Simulation summary

MgCd2HgTe4 (P-42m, #111) (at 1 GPa) was studied in MACE-MPA-0 (machine-learned potential), where its frequency of the lowest Γ-point optical mode (negative values denote imaginary frequencies) equals 21.17 cm⁻¹.